First-principles data

With DFT-r2SCAN, we obtain for La8Cu2In [C2/m, No. 12] a La 5d orbital occupancy per atom of 2.3, an occupied La 5d band centre relative to EF of -1.13 eV, a La 4f orbital occupancy per atom of 0.1, an occupied La 4f band centre relative to EF of -0.86 eV, a Cu 3d orbital occupancy per atom of 9.6 and an occupied Cu 3d band centre relative to EF of -3.16 eV.

With r²SCAN+rVV10, we obtain for Rb3YTh2Te6 [C2/m] a Rb 4p orbital occupancy per atom of 6.0, an occupied Rb 4p band centre relative to EF of -12.93 eV, an Y 4d orbital occupancy per atom of 2.0, a Th 6d orbital occupancy per atom of 2.7, a Th 5f orbital occupancy per atom of 0.5 and an occupied Th 5f band centre relative to EF of -2.79 eV.